First-principles data

Compound, Space group, Functional, Calculated lowest direct bandgap [eV], Calculated energy gap including spin-orbit interaction [eV]
trigonal Ba2Bi2Se5, "P-3m1, No. 164", r²SCAN+rVV10, 0.76, 0.25